DFT results

Calculations on YScRuAg in #99 with PBEsol+DMFT yield an electronic heat capacity coefficient of 5.596 mJ/(mol K²). Calculations on CrB-type YGe in #63 with DFT (PBEsol) yield a lowest zone-centre optic mode frequency (negative when imaginary) of 108.2 cm-1, an average linear CTE at 300 K of 10.91 ppm/K, an average Grüneisen parameter at 300 K of 1.564, an isobaric heat capacity at 300 K of 49.08 J/(mol K) and an absolute entropy at 298.15 K of 69.66 J/(mol K). With r2SCAN+U, we obtain for NiCrO4 in Cmcm a volumetric elastic modulus at 300 K of 76 GPa, a heat capacity at constant pressure (T = 300 K) of 108.0 J/(mol K) and a specific heat (300 K) of 0.620 J g⁻¹ K⁻¹. With r2SCAN+rVV10, we obtain for Se₀.₇₈Sb₀.₂₂ glass a lattice vibrational entropy at 300 K of 5.41 k_B per atom and a ZPVE of 22.6 meV per atom. Calculations on Y₈S₇ in #225 with DFT (r2SCAN) yield a distance to the convex hull of 2 meV per atom, a cohesive energy of 5.69 eV atom⁻¹, a DOS at the Fermi level of 0.54 per eV per atom, a Sommerfeld parameter γ from the bare DOS at E_F of 19.1 mJ/(mol K²) and a density of 4.66 g/cm3. Calculations on TaFeRhIr in I-4m2 with DFT (r2SCAN) yield a distance to the convex hull of 23 meV per atom, a cohesive energy of 6.78 eV atom⁻¹, a DOS at the Fermi level of 0.41 per eV per atom, a Sommerfeld parameter γ from the bare DOS at E_F of 3.84 mJ/(mol K²), a density of 15.25 g/cm3 and an energy of formation including the spin-orbit interaction of -0.488 eV atom⁻¹. With DFT (r2SCAN), we obtain for LaZr₂Co₂ in #139 a distance to the convex hull of 202 meV per atom, a cohesive energy of 5.00 eV atom⁻¹, a DOS at the Fermi level of 0.68 per eV per atom, a Sommerfeld parameter γ from the bare DOS at E_F of 8.00 mJ/(mol K²) and a density of 7.16 g/cm3. With DFT (r2SCAN), we obtain for AgAm₅S₈ in #82 a distance to the convex hull of 28 meV per atom, a cohesive energy of 4.49 eV atom⁻¹, a DOS at the Fermi level of 0.96 per eV per atom, a Sommerfeld parameter γ from the bare DOS at E_F of 31.8 mJ/(mol K²), a density of 8.70 g/cm3 and an energy of formation including the spin-orbit interaction of -1.826 eV atom⁻¹. With DFT (r2SCAN), we obtain for Y₂CoNi in #11 a distance to the convex hull of 51 meV per atom, a cohesive energy of 4.60 eV atom⁻¹, a DOS at the Fermi level of 0.53 per eV per atom, a Sommerfeld parameter γ from the bare DOS at E_F of 4.96 mJ/(mol K²) and a density of 6.01 g/cm3. With PBEsol+DMFT, we obtain for Ni₃C (nickel carbide) in #182 an electronic heat capacity coefficient of 7.556 mJ/(mol K²). With DFT (r2SCAN), we obtain for Co₆Al₅Si in #65 a vib. entropy (50 K) of 6 J/(mol K), a vib. entropy (100 K) of 43 J/(mol K), a vib. entropy (200 K) of 155 J/(mol K), a vib. entropy (298 K) of 248 J/(mol K), a vib. entropy (600 K) of 440 J/(mol K) and a vib. entropy (1000 K) of 589 J/(mol K). Calculations on FeCo₄In₅ in #123 with PBEsol+DMFT yield an electronic heat capacity coefficient of 62.96 mJ/(mol K²). With r2SCAN+rVV10, harmonic, at constant volume, we obtain for ordered In₀.₇₅Ga₀.₂₅Sb in #215 a harmonic heat capacity at 298 K by r2SCAN of 48.0 J/(mol K). Calculations on Ag₂MnSnTe₄ in #121 with r2SCAN+rVV10 yield a vib. entropy (50 K) of 85.6 J/(mol K), a vib. entropy (100 K) of 177.6 J/(mol K), a vib. entropy (200 K) of 299.2 J/(mol K), a vib. entropy (298 K) of 376.0 J/(mol K), a vib. entropy (600 K) of 513.6 J/(mol K) and a vib. entropy (1000 K) of 615.2 J/(mol K). With DFT (r2SCAN), we obtain for Ti₂NbP in #62 a distance to the convex hull of 16 meV per atom, a cohesive energy of 5.67 eV atom⁻¹, a DOS at the Fermi level of 0.58 per eV per atom, a Sommerfeld parameter γ from the bare DOS at E_F of 5.48 mJ/(mol K²) and a density of 5.83 g/cm3. Calculations on perovskite RbUO₃ with harmonic phonons (r2SCAN+rVV10, with PBEsol+U's Born charges) yield an ω_upper/ω_lower of the lowest phonon gap (r2SCAN, 1 if none) of 1.66, a DFT-r2SCAN zero point energy of 45.7 meV per atom, a r2SCAN vibrational entropy at 298 K of 136.0 J/(mol K), a harmonic heat capacity at 298 K by r2SCAN of 108.5 J/(mol K) and a frequency of the octahedral tilting phonon from r2SCAN (imaginary values given as negative) of 121 cm-1. With DFT (r2SCAN), we obtain for MgSn(AsO₄)₂ in #12 a vib. entropy (50 K) of 11 J/(mol K), a vib. entropy (100 K) of 46 J/(mol K), a vib. entropy (200 K) of 131 J/(mol K), a vib. entropy (298 K) of 206 J/(mol K), a vib. entropy (600 K) of 378 J/(mol K) and a vib. entropy (1000 K) of 521 J/(mol K). With PBEsol+DMFT, we obtain for Ta₂ZrTiN₄ in #156 an electronic heat capacity coefficient of 8.688 mJ/(mol K²). With DFT (r2SCAN), we obtain for CaRu₂As₂ in #139 a vib. entropy (50 K) of 13.0 J/(mol K), a vib. entropy (100 K) of 47.5 J/(mol K), a vib. entropy (200 K) of 111.5 J/(mol K), a vib. entropy (298 K) of 156.0 J/(mol K), a vib. entropy (600 K) of 240.0 J/(mol K) and a vib. entropy (1000 K) of 303.0 J/(mol K). With PBEsol+DMFT, we obtain for TaTiW₄ in #12 an electronic heat capacity coefficient of 9.504 mJ/(mol K²). Calculations on Ag3Zn in C2/m with DFT (r2SCAN) yield a distance to the convex hull of 15 meV per atom, a cohesive energy of 2.53 eV atom⁻¹, a DOS at the Fermi level of 0.26 per eV per atom, a Sommerfeld parameter γ from the bare DOS at E_F of 2.44 mJ/(mol K²) and a density of 9.79 g/cm3. With PBEsol+DMFT, we obtain for rock-salt niobium carbide (NbC) in #225 (under uniaxial strain of +1.5% in the [111] direction) an electronic heat capacity coefficient of 1.794 mJ/(mol K²). Experiment gives unstrained NbC (Fm-3m) a Sommerfeld coefficient of 2.6 mJ/(mol K²) (low-temperature specific heat). With DFT (r2SCAN), we obtain for ZrCuGe in #139 a distance to the convex hull of 0.0 meV per atom, a cohesive energy of 5.13 eV atom⁻¹, a DOS at the Fermi level of 0.27 per eV per atom, a Sommerfeld parameter γ from the bare DOS at E_F of 1.89 mJ/(mol K²) and a density of 7.71 g/cm3. With PET-OMAD-S (machine-learned potential), we obtain for HfGeTe in #129 a lowest zone-centre optic mode frequency (negative when imaginary) of 78.74 cm-1, an average linear CTE at 300 K of 10.72 ppm/K, an average Grüneisen parameter at 300 K of 1.643, an isobaric heat capacity at 300 K of 73.23 J/(mol K) and an absolute entropy at 298.15 K of 112.53 J/(mol K).